First-principles data

| Compound | Symmetry | Theory | Result |
|---|---|---|---|
| Fr2RuBr6 | Fm-3m, #225 | r2SCAN+rVV10 | volume of the conventional unit cell (Z = 4) 1226 Å³; volume per atom 34.06 Å³ |
| CdHgS2 | I-42d | Stillinger-Weber (force field) | unit cell volume 399.7 Å³; number of formula units Z 4 |
| Ir<sub>3</sub>Pd<sub>3</sub>Cr<sub>2</sub> | Fmmm, #69 | PET-OMat-S (machine-learned potential) | unit cell volume 454.4 Å³; number of atoms in the cell 32; volume per atom 14.20 Å³ |
| Ga3PSb2 | P3m1 | DFT-r2SCAN | volume of the unit cell (Z = 1) 155.4 Å³; volume per atom 25.90 Å³ |